Simulation summary

NiAuSn4 [P21/c] by r2SCAN meta-GGA => volume of the unit cell 279.0 Å³, number of atoms in the cell 12, volume per atom 23.25 Å³
Zn2GeSiSb3As [P1] by DFT-LDA => volume of the unit cell 204.9 Å³, number of formula units Z 1
Mg2HgF6 [R3] by HSE06 hybrid DFT => volume of the unit cell (hexagonal axes, 27 atoms) 352.4 Å³
Rh3Pt3Sn2Bi4 [P-3m1] by r2SCAN+rVV10 => volume of the unit cell (12 atoms) 251.0 Å³, volume per atom 20.92 Å³
CaIn2C2 [P2/m] by r2SCAN+rVV10 => volume of the unit cell 89.89 Å³, number of atoms in the cell 5, volume per atom 17.98 Å³
HP1-silicon disulfide by MACE-MPA-0+D3(BJ) (machine-learned potential) => volume of the unit cell (12 atoms) 278.5 Å³
K2CdF4 [Pbam] by r2SCAN meta-GGA => volume of the unit cell 240.8 Å³, number of formula units Z 2
ThZnPN [P3m1] by HSE06+D3 => volume of the unit cell 70.68 Å³, number of atoms in the cell 4
Sn3Ge2Sb2Te8 [P-3m1] by r2SCAN+rVV10 => volume of the unit cell (15 atoms) 458.2 Å³, volume per atom 30.55 Å³
zinc-blende indium(III) phosphide by CHGNet 0.3.0 (machine-learned potential) => volume of the unit cell 211.5 Å³, number of atoms in the cell 8, volume per atom 26.43 Å³
AlTeBr [Pca2_1] by r2SCAN+rVV10 => volume of the unit cell (12 atoms) 390.2 Å³
tetragonal zircon BVO [I4_1/amd] by DFT (PBEsol) => volume of the unit cell 342.0 Å³, number of atoms in the cell 24
ScCuGa5 [P4/mmm] by r2SCAN meta-GGA => volume of the unit cell (7 atoms) 116.5 Å³
HfIrGe [P6_3mc] by DFT (PBEsol) => volume of the unit cell 101.1 Å³, number of atoms in the cell 6
Ir3GaAs2 [Pnma] by r2SCAN meta-GGA => volume of the unit cell 377.5 Å³, number of atoms in the cell 24
Cs3RbTeHI [I4mm] by HSE06 hybrid DFT => volume of the unit cell (Z = 2) 660.1 Å³